Formula & Space group & Functional & Remark & Magnetic moment [μB per formula unit] \\
\hline
tetragonal Mo5Si3 & I4/mcm & rVV10 & - & 0.00 \\
Ag$_{2}$Cu$_{3}$Ru$_{2}$Gd$_{12}$ & Imm2, orthorhombic & r²SCAN & the magnetic order is undecided & 92.07 \\
NbFe2Te3 & P21/m & r2SCAN+rVV10 & - & 4.70 \\
TlCr$_{3}$B$_{4}$ & Pmmm, orthorhombic & r²SCAN & another spin order may be lower & 6.76 \\
Li3NiIn2O6 & C2/m & r2SCAN+U & - & 0.00 \\
KV2O5 & Pmmn & PBE+U & other calculations of this phase find no net moment & 1.00 \\
IrLaCa$_{2}$Sr & C2/m, monoclinic & r²SCAN & - & 0.00 \\
Sn$_{2}$Hf$_{5}$ & Ibam, orthorhombic & r2SCAN+rVV10 & - & 0.00 \\
TiAlO3 & R3m & HSE & another spin order may be lower & 1.0 \\
Ni$_{2}$Co$_{3}$Te & P6$_{3}$/m, hexagonal & r²SCAN & - & 6.28 \\
KMoO3F & P21/m & r²SCAN & - & 0.00 \\
Cu$_{2}$KS$_{3}$ & Cmcm, orthorhombic & HSEsol & - & 0.00 \\
KGdRu2O6 & P4/mmm & LAK & doubtful: the cells may be in different spin or electronic states, so their differences needn't come from the stated change; another spin order may be lower & 11.00 \\
Mn$_{2}$MgC & R3m, rhombohedral & GGA-PBEsol & another spin order may be lower & 3.72 \\
Sc4FeCo & P4/mmm & LDA & - & 0.00 \\
MnFeF6 & P1 & r2SCAN+U & - & 4.0 \\
zinc-blende CoO & F$\bar{4}$3m, cubic & GGA-PBE & - & 0.00 \\
Cs3RbRhO4 & Cm & HSE & another spin order may be lower & 3.00 \\
spinel Cr$_{2}$MgO$_{4}$ & - & r2SCANh & in its own antiferromagnetic order & 0.00 \\
chalcopyrite GaCuSe$_{2}$ & - & HSE06+D3 & - & 0.00 \\
SnGaLa$_{6}$ & P4/mmm, tetragonal & r²SCAN & - & 1.1 \\
Gd$_{5}$Si$_{3}$ & P6$_{3}$/mcm, hexagonal & revPBE+D3 & - & 37.65 \\
Pt$_{2}$Zr$_{4}$C$_{3}$ & P$\bar{3}$m1, trigonal & r²SCAN & - & 0.00 \\
CrInMnS$_{4}$ & Imma, orthorhombic & r²SCAN & - & 0.00 \\